r2SCAN + SOC gives conduction electrons in Cd4Al6MoO16 [I-43m] a (S²σ/τ)_max at room temperature of 3.0 ×10¹⁰ W/(m K² s), a (S²σ/τ)_max at T = 600 K of 8.3 ×10¹⁰ W/(m K² s) and a (S²σ/τ)_max at T = 900 K of 15 ×10¹⁰ W/(m K² s).

r2SCAN with hybrid band edges predicts that amorphous P0.6Ho0.4O2.1 on GaN (remark: a learned potential made the glass; 4f levels left out) has a valence band discontinuity (barrier for holes from GaN into P0.6Ho0.4O2.1) of 1.662 eV.

r2SCAN+U predicts that Y2NiPdO6 [P2_1/c] (absolute temperature 300 K) has a lattice heat conductivity of 5.5 W/m-K, an isotopically pure lattice thermal conductivity of 5.5 W/m-K, a lattice thermal conductivity at a grain size of 100 nm of 3.9 W/m-K, a thermal diffusivity due to phonons of 1.9 mm²/s, a CV of 2.87 MJ/(m³ K) and a heat-capacity-weighted mean anharmonic linewidth relative to frequency (%) of 1.9.

r2SCAN gives RuSeS [P2_13] a high-frequency dielectric constant ε∞ (r2SCAN) of 15.47.

PBEsol+DMFT gives LaMn2Si2N [Cmmm] (+1% uniaxial strain along [100], other dimensions held) a largest long-lived d-shell local moment in the paramagnetic state of 2.084 Bohr magnetons and a maximum instantaneous local moment of a d shell of 2.647 Bohr magnetons.

r2SCAN+U predicts that Fe2HfSnO6 [P1] has a mh* at 9° from [1−1−1] of 14 m_0 and a mh* at 16° from [1−11] of 16 m_0.

HSE06 predicts that a Li_Mg center in Li2Mg2(SO4)3 [Pbcn] (remark: further charges may be stable) has a (0/1-) CTL above the VBM of 0.77 eV and a (0/1-) CTL below the CBM of 7.00 eV.

r2SCAN gives Sr5Al [C2/m] a ρλ along the worst axis of 91.7 ×10⁻¹⁶ Ω m².

r2SCAN predicts that SrZnSn [P63/mmc] has a Bader volume averaged over Sr sites of 21.1 Å³, a Bader volume averaged over Zn sites of 23.4 Å³ and a Bader volume averaged over Sn sites of 40.2 Å³.

r2SCAN gives Ag2InAlSe4 [I-4] (remark: signs depend on the cell's orientation) a second-order NLO tensor element d14 of 27.5 pm/V and a second-order NLO tensor element d31 of -19.5 pm/V.

r2SCAN+rVV10 predicts that V2CTe2 [P-3m1] has a Drude plasma frequency of 2.28 eV, an RMS Fermi velocity of 3.33 ×10⁵ m/s, a ρλ of 34.0 ×10⁻¹⁶ Ω m², a ħω_p,min of 0.81 eV, an ωp,max of 2.74 eV and a best-axis ρλ of 23.9 ×10⁻¹⁶ Ω m².

r2SCAN+U gives Cu5FeAl2Cr2O10 [C2/m] a modulus of rigidity of 64 GPa and an elastic modulus (E) of 172 GPa.